Computed values

Calculations on TaAu3 in P4/mmm with vdW-DF3-opt2 yield a unit cell volume of 69.48 Å³ and a number of formula units Z of 1.
Calculations on In4B2P3As3 in Cm with LDA yield a unit cell volume of 497.2 Å³ and a number of atoms in the cell of 24.
With MACE-MPA-0 (machine-learned potential), we obtain for Ba4SiGe3O12 in P1 a unit cell volume of 351.0 Å³ and a number of formula units Z of 1.
With HISS, we obtain for As2GaN3 in P3m1 (remark: doubtful: it relaxed to a cell whose proportions differ from the given one's by over 8%) a cell volume V (6 atoms) of 106.8 Å³.
With vdW-DF3-opt2, we obtain for Y2BC in C2/m a cell volume V of 294.9 Å³ and a number of atoms in the cell of 16.
With MACE-MPA-0+D3(BJ) (machine-learned potential), we obtain for Ce2BaSnO6 in R3 a cell volume (hexagonal axes, 30 atoms) of 513.3 Å³.
Calculations on KNiTe in P4/nmm with r²SCAN+rVV10 yield a volume of the unit cell (6 atoms) of 150.8 Å³ and a volume per atom of 25.13 Å³.
With r²SCAN+rVV10, we obtain for Ta2PtSe7 in C2/m a volume of the conventional unit cell (40 atoms) of 895.6 Å³.
With HSE06, we obtain for AlCl3 in R-3c a cell volume V (hexagonal axes, Z = 6) of 493.6 Å³.
Calculations on Na2AgBiBr6 in R3 with r²SCAN+rVV10 yield a unit cell volume (hexagonal axes, 30 atoms) of 894.9 Å³.
Calculations on MoAl5 in P-62m with MACE-MPA-0 (machine-learned potential) yield a conventional cell volume of 91.99 Å³ and a number of formula units Z of 1.
Calculations on InGeTe3 in R-3 with r²SCAN+rVV10 yield a cell volume V (hexagonal axes) of 954.3 Å³ and a number of formula units Z of 6.
With PBE, we obtain for VAu2 in Cmcm a volume of the conventional unit cell (Z = 4) of 201.4 Å³ and a volume per atom of 16.78 Å³.
Calculations on rock salt LaTe with PET-OMat-S (machine-learned potential) yield a cell volume of 272.5 Å³, a number of atoms in the cell of 8 and a volume per atom of 34.06 Å³.
Calculations on TiO2 in Pmmn with r2SCAN yield a conventional cell volume of 68.63 Å³ and a number of atoms in the cell of 6.
Calculations on LuCuS2 in P3m1 with r2SCAN yield a cell volume V (4 atoms) of 77.48 Å³.